formula	symmetry	theory	result
CuCo5	P-62m	EAM (force field)	unit cell volume (Z = 1) 67.37 Å³
KCaAsO4	#148	r2SCAN+rVV10	unit cell volume (hexagonal axes, 42 atoms) 730.4 Å³; volume per atom 17.39 Å³